Computed values

compound	space group	functional	volume of the unit cell (16 atoms) [Å³]
Au3Si	Fm-3m	PET-OMAD-S (machine-learned potential)	265.9